First-principles data

GaBaN in P4/nmm | DFT (r2SCAN) | cell volume V 132.3 Å³ | number of formula units Z 2 | volume per atom 22.05 Å³
Al12GaMg16 in I-43m | DFT (r2SCAN) | cell volume V (58 atoms) 1143 Å³
In2As in P63/mmc | TM | cell volume V 136.4 Å³ | number of atoms in the cell 6
CuTe in P4/nmm | r2SCAN+rVV10 | cell volume V 90.68 Å³ | number of formula units Z 2
InCu5 in C2/m | DFT-LDA | cell volume V 148.5 Å³ | number of formula units Z 2 | volume per atom 12.37 Å³
Al5Co2Rh2Ru in P2/m | PET-OMat-S (machine-learned potential) | cell volume V 127.8 Å³ | number of atoms in the cell 10
IrMo in P4/mmm | DFT (r2SCAN) | cell volume V 29.50 Å³ | number of formula units Z 1
TiCuAu in I4mm | MACE-MPA-0 (machine-learned potential) | cell volume V (Z = 2) 91.78 Å³
Ag3NbTa in Cmcm | DFT (r2SCAN) | cell volume V (20 atoms) 345.6 Å³
monoclinic HfO2 | optB88-vdW | cell volume V 140.0 Å³ | number of atoms in the cell 12
MgGeN2 in R3m | DFT (PBEsol) | cell volume V (hexagonal axes, Z = 3) 143.6 Å³
C8H16N2O6S in C2/c | r2SCAN+rVV10 | cell volume V (132 atoms) 1123 Å³ | volume per atom 8.510 Å³
W2O3S3 in Cmm2 | PET-MAD-S 1.6 (machine-learned potential) | cell volume V (Z = 2) 393.9 Å³
TaAgF9 in P1 | r2SCAN+rVV10 | cell volume V 147.1 Å³ | number of formula units Z 1
TiMnPdCd in Pmmm | DFT (r2SCAN) (remark: doubtful) | cell volume V (4 atoms) 66.20 Å³
eta-Sn4Au in Ccce | MACE-MPA-0 (machine-learned potential) | cell volume V 524.1 Å³ | number of atoms in the cell 20